Calculated properties

| Compound | Space group | System | Functional | Remark | Result |
|---|---|---|---|---|---|
| Hf3Ti2Rh3 | P63/mcm | - | r2SCAN | - | mean atomic volume 17.4 Å³/atom |
| InMnYSe3 | Cmcm | - | r²SCAN+rVV10 | - | hole effective mass along a 0.68 mₑ; hole mass parallel to the c-axis 1.1 mₑ; hole effective mass along the b axis 1.4 mₑ |
| Ba2RhIr | R3m | - | r²SCAN+rVV10 | - | heat of formation -0.20 eV/atom |
| VKCl6 | F-43m | +2% strain along [111], no Poisson relaxation | r2SCAN | doubtful | hole conductivity effective mass (directional harmonic mean) 1.681 mₑ |
| Mn4Ac3CaO12 | Amm2 | - | r²SCAN+U | - | local magnetic moment on Mn 3.31 Bohr magnetons |
| germanium(II) telluride (GeTe) | Pnma | - | r²SCAN+rVV10 | - | net spin moment 0.00 μ_B/atom |
| Ba3Cu2O4F2 | I4/mmm | - | r2SCAN | - | Cu–O nearest-neighbor distance 1.97 Å; Cu–F nearest-neighbor distance 2.64 Å; Ba–O nearest-neighbor distance 2.70 Å |
| CuZnPdF6 | C2/c | - | r²SCAN+U | - | energy above the ground-state hull 30 meV/atom; D_calc 5.29 g/cm3 |
| PbKOF | F-43m | - | vdW-DF-cx | - | mean atomic volume 18.9 Å³/atom |
| AlBa3F9 | Pnma | - | r2SCAN | - | √⟨u_a²⟩ of F at 298 K 0.120 Å; rms displacement of F along the b axis at 298 K 0.151 Å; root mean square atomic displacement (F, ∥ c, 298 K) 0.138 Å |
| YB2C | P42/mbc | - | r2SCAN | - | elastic stiffness C11 477 GPa; elastic stiffness C12 99.4 GPa; elastic stiffness C13 61.8 GPa; elastic stiffness C33 305 GPa; elastic stiffness C44 120 GPa; elastic stiffness C66 170 GPa |
| stannite Cu2ZnGeS4 | I-42m | F on S's site, in the growth that favours it most | r²SCAN with HSE06 band edges | - | E_form at the VBM (q = +1) 0.76 eV; E_form at the VBM (q = -1) 2.46 eV; E_form at the VBM (q = -2) 4.57 eV; E_form at the VBM (q = -3) 6.73 eV |